Calculated properties

[r²SCAN] La5Pt6In11 (Cmmm): N(EF) including spin-orbit coupling = 0.24 per eV per atom
[r2SCAN+U shifted to the HSE06 gap] CeYCl3 (C2/m): calculated onset–gap separation (E_onset − E_gap) = 0.09 eV, direct absorption onset at α = 10 μm⁻¹ = 1.27 eV, 589 nm absorption coefficient due to k-conserving transitions = 37 per μm, ideal PCE at 0.5 μm absorber thickness (direct transitions only) = 30.5 %
[r²SCAN] Y5Ni2Sn (I4/mcm): atomic volume = 24.7 Å^3/atom
[GGA-PBEsol] FeSn4 (P4/mcc): G_VRH = 31.02 GPa, E_Hill = 80.79 GPa, elastic tensor component C11 = 109.6 GPa, elastic tensor component C12 = 37.15 GPa, elastic tensor component C13 = 51.83 GPa, elastic tensor component C33 = 113.8 GPa
[r2SCAN+U] La2TiVO6 (P21/c), at 600 K: phononic part of the thermal conductivity = 2.6 W/(m K), isotopically pure lattice thermal conductivity = 2.6 W/(m K), polycrystalline lattice thermal conductivity (100 nm grain size) = 2.0 W/(m K), thermal diffusivity of the lattice = 0.83 mm²/s, isochoric heat capacity per unit volume = 3.14 MJ/(m³ K), anharmonic linewidth/frequency (heat-capacity-weighted, %) = 5.4
[r²SCAN] LaNiZn4 (P-6m2): bulk modulus K = 92 GPa
[HSE] ordered MgSn0.5Si0.5As2(110) surface (I-4), As-terminated, with MgSn beneath, from the bulk band edges: surface ionization energy = 5.52 eV
[G0W0 from HSE06 with spin-orbit coupling] FeNiP6 (C2/m): signed inversion gap at the G0W0 level (negative when bands are inverted) = 0.05 eV, G₀W₀ margin of the topological class = 0.05 eV
[r2SCAN+rVV10] Cs2Au2ZrTe4 (C222): elastic stiffness C11 = 53.1 GPa, elastic stiffness C12 = 18.6 GPa, elastic stiffness C13 = 15.5 GPa, elastic stiffness C22 = 34.4 GPa, elastic stiffness C23 = 18.8 GPa, elastic stiffness C33 = 53.4 GPa
[r2SCAN + SOC] RbCdBr3 (Pnma), valence-band holes: highest power factor normalised by the relaxation time at 300 K = 11 ×10¹⁰ W/(m K² s), highest power factor normalised by the relaxation time at 600 K = 17 ×10¹⁰ W/(m K² s), highest power factor normalised by the relaxation time at 900 K = 18 ×10¹⁰ W/(m K² s)
[HSE] GaTi2V2Se8 (Imm2): calculated Eg^dir = 1.02 eV
[r2SCAN+rVV10] C8H8Ag2CoN6O11 (P-1): n(O 2p) per atom summed over filled states = 4.8, O 2p-band center vs. VBM (occupied states) = -4.81 eV, n(N 2p) per atom summed over filled states = 3.1, N 2p-band center vs. VBM (occupied states) = -5.18 eV, n(H 1s) per atom summed over filled states = 0.4, H 1s-band center vs. VBM (occupied states) = -8.69 eV
[r²SCAN] Cu2C3N3H3I2 (Cmc21): CBM effective mass = 3.60 m0
[r2SCAN+U] Li2NiBr4 (Cmmm): net spin moment = 0.00 Bohr magnetons per atom
[r²SCAN] La2Au6In (P-3m1): n(In 5s) per atom summed over filled states = 1.3, occupied In 5s band center relative to the Fermi level = -6.05 eV, n(In 5p) per atom summed over filled states = 2.4, occupied In 5p band center relative to the Fermi level = -3.06 eV
[HSE] Sn(PF6)F (P1): clamped-ion dielectric permittivity ε(∞) = 2.44, real part of the refractive index = 1.56, double refraction = 0.015, sub-bandgap reflectance = 0.048, αe = 8.60 Å³ per formula unit